Computed values

Task: estimate the r2SCAN result for orthorhombic Ga$_2$InSn (Pmmn, No. 59).
Answer: volume of the unit cell 183.4 Å³, number of formula units Z 2 and volume per atom 22.93 Å³

Q: What does PBEsol give for tetragonal Ni$_3$Sn (I4/mmm, No. 139)?
A: The volume of the unit cell is 99.53 Å³ and the number of atoms in the cell is 8.

Q: What does r2SCAN give for monoclinic Nb$_{16}$VZr (C2/m, No. 12)?
A: The volume of the unit cell is 647.0 Å³, the number of atoms in the cell is 36 and the volume per atom is 17.97 Å³.

Task: estimate the r2SCAN result for rhombohedral La$_{12}$NaO$_{24}$Sn$_2$V (R3, No. 146).
Answer: volume of the unit cell (hexagonal axes, 120 atoms) 2056 Å³

Q: What does PBEsol give for orthorhombic GeNO$_2$Sc (Imma, No. 74)?
A: The volume of the unit cell (20 atoms) is 200.6 Å³ and the volume per atom is 10.03 Å³.

Q: What does PET-OMat-S (machine-learned potential) give for ErWO4 (Cmmm, orthorhombic)?
A: The volume of the unit cell is 159.9 Å³, the number of formula units Z is 2 and the volume per atom is 13.32 Å³.

Q: What does r2SCAN give for tetragonal In$_3$Ir (P4$_2$/mnm, No. 136)?
A: The volume of the unit cell (Z = 4) is 359.8 Å³.

Task: estimate the r2SCAN result for orthorhombic Ge$_2$HfO$_8$Si (Cmmm, No. 65).
Answer: volume of the unit cell 232.7 Å³ and number of atoms in the cell 24

Task: estimate the PBEsol result for tetragonal Se$_2$Si (P4$_2$/mnm, No. 136).
Answer: volume of the unit cell (Z = 2) 125.2 Å³

Task: estimate the r2SCAN result for trigonal CGe$_3$Si$_3$Sn (P3m1, No. 156).
Answer: volume of the unit cell (8 atoms) 159.2 Å³ and volume per atom 19.90 Å³

Task: estimate the PBE+D3(BJ) result for ilmenite O$_3$SnZn.
Answer: volume of the unit cell (hexagonal axes, 30 atoms) 350.1 Å³ and volume per atom 11.67 Å³

Task: estimate the PBE result for cubic As$_3$In$_4$N (P$\bar{4}$3m, No. 215).
Answer: volume of the unit cell 205.2 Å³ and number of atoms in the cell 8

Task: estimate the r2SCAN result for triclinic Nb$_3$Ta$_8$W$_2$ (P$\bar{1}$, No. 2).
Answer: volume of the unit cell (Z = 1) 229.4 Å³

Task: estimate the rev-vdW-DF2 result for monoclinic MoPt$_3$Se$_8$ (C2/m, No. 12).
Answer: volume of the unit cell (Z = 2) 503.3 Å³

Q: What does MACE-MPA-0 (machine-learned potential) give for triclinic Ge$_2$O$_8$SiSn (P1, No. 1)?
A: The volume of the unit cell is 217.1 Å³ and the number of formula units Z is 1.

Task: estimate the r2SCAN result for trigonal Hg$_3$Mg$_2$Se$_8$Zn$_3$ (P3m1, No. 156).
Answer: volume of the unit cell 417.8 Å³ and number of atoms in the cell 16

Q: What does r2SCAN give for CaAlSn5 (Cmc21)?
A: The volume of the unit cell (Z = 4) is 831.6 Å³.

Task: estimate the r2SCAN result for orthorhombic BaHfO$_6$SrTi (Pmmm, No. 47).
Answer: volume of the unit cell 132.5 Å³, number of atoms in the cell 10 and volume per atom 13.25 Å³

Task: estimate the r2SCAN result for orthorhombic HfO$_3$TeZr (Pmm2, No. 25).
Answer: volume of the unit cell (Z = 1) 109.8 Å³ and volume per atom 18.30 Å³

Task: estimate the SevenNet-l3i5 (machine-learned potential) result for orthorhombic GeHfO$_4$ (Cmmm, No. 65).
Answer: volume of the unit cell (Z = 2) 134.7 Å³

Q: What does PBEsol give for Zr2V4TaMoGe4 (I4mm)?
A: The volume of the unit cell is 370.5 Å³ and the number of formula units Z is 2.

Q: What does LDA give for RhO2 (P42/mnm)?
A: The volume of the unit cell is 60.24 Å³ and the number of formula units Z is 2.

Task: estimate the HSE06 result for Ba2WO5 (Pnma).
Answer: volume of the unit cell 490.9 Å³ and number of atoms in the cell 32

Q: What does SevenNet-0 (machine-learned potential) give for tetragonal Al$_2$CoNi (P4/mmm, No. 123)?
A: The volume of the unit cell (Z = 1) is 47.38 Å³ and the volume per atom is 11.84 Å³.